DFT results

## Sr₃NiCu₃ in C2/m
DFT (r2SCAN) results
rigidity modulus: 17 GPa
Young's modulus of elasticity: 44 GPa

## Cs₂TcF₆ in P3̄m1
DFT (r2SCAN) results
rigidity modulus: 12 GPa
Young's modulus of elasticity: 32 GPa

## Nb₅Ru in Cmmm
DFT (r2SCAN) results
rigidity modulus: 61.9 GPa
Young's modulus of elasticity: 168 GPa
Poisson ratio (ν): 0.36
density: 9.13 g/cm3
bulk modulus of elasticity: 201 GPa
A_U: 0.75

## Nb2BAs in P63/mmc
DFT (r2SCAN) results
rigidity modulus: 129 GPa
Young's modulus of elasticity: 319 GPa
Poisson ratio (ν): 0.23
density: 7.57 g/cm3
bulk modulus of elasticity: 198 GPa
A_U: 0.54

## CuGa₃As₂Te₂ in P4̄m2
r2SCAN+rVV10 results
rigidity modulus: 36 GPa
Young's modulus of elasticity: 91 GPa

## TlTcF₆ in R3̄m
DFT (r2SCAN) results
rigidity modulus: 5.7 GPa
Young's modulus of elasticity: 15.6 GPa
Poisson ratio (ν): 0.37
density: 5.40 g/cm3
bulk modulus of elasticity: 20.2 GPa
A_U: 4.0

## Li₇Ti₁₁O₂₄ in C2/m
DFT (r2SCAN) results
rigidity modulus: 70 GPa
Young's modulus of elasticity: 178 GPa

## KV₃O₈ in P2₁/m
DFT (r2SCAN) results
rigidity modulus: 13.5 GPa
Young's modulus of elasticity: 35.1 GPa
Poisson ratio (ν): 0.30
density: 3.32 g/cm3
bulk modulus of elasticity: 24.4 GPa
A_U: 25